Crystal	Symmetry	System	Theory	Remark	Result
CaV2HP3O12	P2_1/c, no. 14	-	r2SCAN+U	-	quadrupole coupling size (H) 0.178 MHz; highest NQR line (H) 0.141 MHz
SrS2O7	P-1, no. 2	p-type carriers	HSE06 + SOC	The holes are so heavy that they may hop rather than move in bands, which the calculation assumes	highest power factor over relaxation time (300 K) 3.5 ×10¹⁰ W/(m K² s)
Nb2YB6	P6/mmm, no. 191	-	r2SCAN meta-GGA	-	volume 10.0 Å³ per atom
ThCs2I5Cl	I4mm, no. 107	-	r2SCAN+rVV10 shifted to the HSE06 gap	-	refractive index at 589 nm (across c) 2.03; refractive index at 589 nm (along c) 1.99
Al2BaTe4	I422, no. 97	-	SCAN	doubtful: it includes the strain energy of another functional's geometry	formation energy -1.01 eV per atom
(20-23)-oriented Ti4GaN3 surface	P6_3/mmc, no. 194	-	r2SCAN meta-GGA	-	surface energy 2.13 J/m²
AlTaB	Cmcm, no. 63	lattice parameters set to MoAlB values	DFT (PBEsol)	-	electron-phonon coupling constant λ 0.350; electrons' mean free path at 300 K 10.15 nm
CeIr5	P6/mmm	-	r2SCAN meta-GGA	-	colour CIELAB (L*) 85; colour CIELAB (a*) 1; colour CIELAB (b*) 3; colour CIELAB (C*) 4
Li3Cl2At	Imm2, no. 44	biaxially strained by +1.2% in the (001) plane	r2SCAN meta-GGA	without LO-TO splitting	highest zone-center phonon frequency 371 cm⁻¹
CsScVI6	P312	-	HSE06 hybrid DFT	-	sizes of the largest moments within atomic spheres (V) 2.69 μB
SnBaSc2O6	R3, no. 146	-	r2SCAN meta-GGA	-	static dielectric constant 15.9
Zr4BN	Imma	-	r2SCAN meta-GGA	-	formation energy -0.91 eV per atom
ZrS3	Cmcm, no. 63	at 1.5 gigapascals	GFN1-xTB (tight binding)	doubtful: it relaxed to a cell whose proportions differ from the given one's by over 8%	volume 18.6 Å³ per atom
NbTi4C3N2	R-3m, no. 166	-	r2SCAN meta-GGA	-	colour CIELAB (L*) 62; colour CIELAB (a*) 3; colour CIELAB (b*) -4; colour CIELAB (C*) 5
WTa3	Immm, no. 71	-	DFT (PBEsol)	-	resistivity at 300 K 10.7 μΩ cm
Cu2SiSeS2	Imm2	-	r2SCAN meta-GGA	-	energy above hull 5 meV/atom; cohesive energy 3.97 eV/atom; density 4.45 g/cm³